## MgRuZn (space group Imma), 99Ru Mössbauer spectrum
r²SCAN results
isomeric shift of ruthenium referred to Ru metal: -0.13 mm/s
ruthenium nuclear quadrupole coupling e²Qq: 0.55 mm/s
ruthenium electric field gradient (V_zz): 7.07 ×10²¹ V/m²
EFG asymmetry parameter η at the Ru site: 0.82

## cubic Ba2PbPuO6 (space group #225)
r2SCAN+U results
computed energy band gap: 1.39 eV

## Ta2Ru5AlB2 (space group P4/mbm)
r²SCAN results
number of electrons in occupied 2p states per B atom: 2.4
barycentre of the filled part of the B 2p band referenced to the Fermi energy: -4.52 eV

## orthorhombic FrGdZnS3 (space group #63)
r2SCAN+rVV10 results
Néel point: 4.1 K
mean-field ordering temperature: 10 K
paramagnetic Curie–Weiss temperature: -9.9 K
energy span of the magnon dispersion: 0.74 meV
fastest spin-wave speed: 0.40 km s⁻¹

## chalcopyrite LiInS2(102) slab
r2SCAN+rVV10 results
surface energy per unit area: 0.73 J/m2

## tetragonal SnO2 (110) on a cubic SrTiO3 (110) substrate
r2SCAN+rVV10 results
interfacial work of separation: 1.05 J/m2
minimum interfacial distance: 2.03 angstrom
potential step due to the interface dipole: 1.02 eV

## monoclinic Ba2Ti3S8 (space group #12)
r2SCAN+rVV10 results
hole mass along the b-axis: 0.38 m0
hole effective mass at 6° from the c axis: 1.3 m0
hole effective mass at 6° from the normal to the bc plane: 12 m0

## Sb2GaP2As (space group I4mm)
WC results
computed energy band gap: 0.00 eV

## hexagonal Pt2Si3 (space group #187)
r²SCAN results
mass density: 9.09 g cm⁻³
ΔE vs. competing phases: 110 meV atom⁻¹
cohesion energy: 5.51 eV/atom
DOS at the Fermi level: 0.27 per eV per atom

## orthorhombic ZnTiN2 (space group #33)
r2SCAN+rVV10 results
magnetization M: 0.00 μB per atom

## monoclinic ZrO2 (space group #14), Y–C complex (Y_Zr–C_O)
HSE06 results
remark: shallow levels aren't counted
lowest stable q: -3 e

## Na3(CN2)(N3) (space group Pm-3m)
r²SCAN results
clamped-ion dielectric permittivity ε(∞): 2.51
frequency of the lowest Γ-point optical mode: 53 cm⁻¹
frequency of the highest optical mode at the Γ point (LO–TO splitting included): 2129 cm⁻¹
reciprocal effective permittivity for polarons (1/ε∞ − 1/ε0): 0.234

## cubic RbCl (100) on an orthorhombic Rb2ZnCl4 (001) substrate
r2SCAN+rVV10 results
interfacial work of separation: 0.218 J/m2
minimum interfacial distance: 3.17 angstrom
potential step due to the interface dipole: -0.0757 eV

## cubic Au4Sn3 (space group #220)
r²SCAN results
perceptual lightness L*: 92
a*: 0.00
CIE 1976 b* coordinate: 1
C* (CIELAB color): 1

## orthorhombic RuPtO4 (space group #65), +2.4% biaxial strain in the (001) plane
r²SCAN results
mean atomic volume: 11.0 Å^3/atom

## tetragonal HgAl2S4 (space group #82)
r²SCAN results
band-gap shift per unit pressure: 98.4 meV/GPa
computed ∂E_g/∂(ln V): -4.30 eV
inverse volume compressibility: 43.7 GPa

## monoclinic WMoO6 (space group #14)
r2SCAN+U+rVV10 results
elastic shear modulus: 55 GPa
Young modulus: 131 GPa

## cubic Zr4BN3 (space group #221), at 4 GPa
OFR2 results
mean atomic volume: 12.3 Å^3/atom

## tetragonal Ba2SrHf2O7 (space group #139), free carriers (electrons)
r2SCAN with spin–orbit coupling results
maximum S²σ/τ at 300 K: 10 ×10¹⁰ W/(m K² s)
maximum S²σ/τ at 600 K: 24 ×10¹⁰ W/(m K² s)
maximum S²σ/τ at 900 K: 38 ×10¹⁰ W/(m K² s)

## rhombohedral Cs4CaI6 (space group #167)
HSE06 results
computed smallest valence-to-conduction band separation at the same k-point: 4.90 eV

## tetragonal HfMnGa5 (space group #123)
r²SCAN results
volume scaling exponent of the magnetic moment: 1.61
inverse volume compressibility: 95.0 GPa

## trigonal Pt5Se6Te4 (space group #156), at 2 GPa
optB88-vdW results
DOS near E_F (about ±0.4 eV): 0.325 states/eV per atom

## rhombohedral NaSbTeS (space group #160)
r2SCAN+rVV10 results
average electron effective mass: 0.22 m0

## orthorhombic Gd2GaSn (space group #38)
r²SCAN results
remark: the magnetic order is undecided
maximum on-site magnetic moment: 7.27 Bohr magnetons
net magnetization: 1.69 T
abs((N_↑ − N_↓)/(N_↑ + N_↓)) at E_F: 25 %
FM stabilisation energy against the most favourable competing order: 1 meV per magnetic atom

## I4/mmm Ba2HfS4(101) on R-3m Ca2PI(0001)
r2SCAN+rVV10 with HSE06 band edges results
E_v(Ba2HfS4) - E_v(Ca2PI): -0.501 eV
E_c(Ba2HfS4) - E_c(Ca2PI): -1.20 eV

## monoclinic Ba2TiO4 (10-1) on a NaCl-type NdN (100) substrate
r2SCAN+rVV10 results
interfacial work of separation: 1.12 J/m2
minimum interfacial distance: 2.19 angstrom
potential step due to the interface dipole: -0.48 eV

## rhombohedral Hg2TeSe (space group #160)
r2SCAN+rVV10 results
mean Bader charge on mercury atoms: 0.29 e
mean Bader charge on tellurium atoms: -0.15 e
mean Bader charge on selenium atoms: -0.43 e

## monoclinic Mg2Zn6S7Se (space group #8), neutral Mg vacancy (site 1 of 2), 32-atom cell, from the pure elements
PBEsol results
remark: doubtful
E_f: 5.38 eV

## tetragonal AgAl3As2Te2 (space group #115), Al vacancy, site 2f at 0.5 0.5 0.28, in the growth that favours it most
r2SCAN+rVV10 with HSE06 band edges results
E_form at the VBM (q = -3): 4.00 eV

## orthorhombic Cu4O(PO4)2 (space group #62)
r²SCAN results
ΔH_f: -1.54 eV/atom

## tetragonal SrMgSb (space group #139)
r²SCAN results
lowest optical-branch frequency at the BZ center (negative for an imaginary mode): 64.88 cm⁻¹

## tetragonal Pd4S (space group #114), single cobalt impurity atom
r²SCAN results
remark: it replaces Pd
ΔH_sol at saturation: 0.59 eV
change in volume on solute incorporation: -2.3 Å³ per solute atom
solute magnetic moment: 2.0 Bohr magnetons